First-principles data

Within r2SCAN, Na2ZnGe2S6 (Cc) (T = 300 K) is found to have a cubic-to-harmonic force ratio in percent at classical thermal displacements of 19, a percent of heat-carrying phonon scattering due to four-phonon processes of 22 and a wave-like tunneling share of κ_L in percent of 40.
antifluorite Na2Se (T = 300 K) was studied in r2SCAN+rVV10, where its cubic-to-harmonic force ratio in percent at classical thermal displacements equals 27, its percent of heat-carrying phonon scattering due to four-phonon processes equals 14 and its wave-like tunneling share of κ_L in percent equals 3.
Ca3Y2Si3O12 (Ia-3d) (T = 300 K) was studied in r2SCAN, where its cubic-to-harmonic force ratio in percent at classical thermal displacements equals 14, its percent of heat-carrying phonon scattering due to four-phonon processes equals 7 and its wave-like tunneling share of κ_L in percent equals 32.
Within r2SCAN, Zn2(SO3)(SO4) (P-1) (at 300 K) is found to have a cubic-to-harmonic force ratio in percent at classical thermal displacements of 13, a percent of heat-carrying phonon scattering due to four-phonon processes of 23 and a wave-like tunneling share of κ_L in percent of 24.
ZrGa2-type TiAl2 (T = 300 K) was studied in r2SCAN, where its cubic-to-harmonic force ratio in percent at classical thermal displacements equals 12, its percent of heat-carrying phonon scattering due to four-phonon processes equals 9 and its wave-like tunneling share of κ_L in percent equals 1.
Nd2Cu(SO4)2(TeO3)2 (P-1) (T = 300 K) was studied in r2SCAN, where its cubic-to-harmonic force ratio in percent at classical thermal displacements equals 14.
Sr2Mn(BO3)2 (C2/m) (T = 600 K) was studied in r2SCAN+U, where its cubic-to-harmonic force ratio in percent at classical thermal displacements equals 20, its percent of heat-carrying phonon scattering due to four-phonon processes equals 18 and its wave-like tunneling share of κ_L in percent equals 29.
Within r2SCAN+rVV10, Ga3AlSb4 (P-43m) (T = 300 K) is found to have a cubic-to-harmonic force ratio in percent at classical thermal displacements of 17, a percent of heat-carrying phonon scattering due to four-phonon processes of 22 and a wave-like tunneling share of κ_L in percent of 0.00.
BiPO4 (P21/m) (T = 600 K) was studied in r2SCAN, where its cubic-to-harmonic force ratio in percent at classical thermal displacements equals 18, its percent of heat-carrying phonon scattering due to four-phonon processes equals 25 and its wave-like tunneling share of κ_L in percent equals 23.
MnPS3 (C2/m) (T = 600 K) was studied in r2SCAN+rVV10, where its cubic-to-harmonic force ratio in percent at classical thermal displacements equals 23, its percent of heat-carrying phonon scattering due to four-phonon processes equals 13 and its wave-like tunneling share of κ_L in percent equals 9.
Within r2SCAN+rVV10, 1T-HfS2 (T = 600 K) is found to have a cubic-to-harmonic force ratio in percent at classical thermal displacements of 24, a percent of heat-carrying phonon scattering due to four-phonon processes of 11 and a wave-like tunneling share of κ_L in percent of 2.
Within r2SCAN, BaAlSiH (P3m1) (T = 600 K) is found to have a cubic-to-harmonic force ratio in percent at classical thermal displacements of 28, a percent of heat-carrying phonon scattering due to four-phonon processes of 10 and a wave-like tunneling share of κ_L in percent of 2.
Within r2SCAN, Cu2MgSiSe2S2 (C2) (T = 600 K) is found to have a cubic-to-harmonic force ratio in percent at classical thermal displacements of 28, a percent of heat-carrying phonon scattering due to four-phonon processes of 22 and a wave-like tunneling share of κ_L in percent of 9.
In4Sb2S9 (P-3c1) (T = 300 K) was studied in r2SCAN, where its cubic-to-harmonic force ratio in percent at classical thermal displacements equals 20, its percent of heat-carrying phonon scattering due to four-phonon processes equals 12 and its wave-like tunneling share of κ_L in percent equals 47.
Ce2O3 (P-3m1) (at 300 K) was studied in r2SCAN+U, where its cubic-to-harmonic force ratio in percent at classical thermal displacements equals 15, its percent of heat-carrying phonon scattering due to four-phonon processes equals 13 and its wave-like tunneling share of κ_L in percent equals 7.
orthorhombic SiP (Cmc21) (T = 300 K) was studied in r2SCAN+rVV10, where its cubic-to-harmonic force ratio in percent at classical thermal displacements equals 14, its percent of heat-carrying phonon scattering due to four-phonon processes equals 5 and its wave-like tunneling share of κ_L in percent equals 0.00.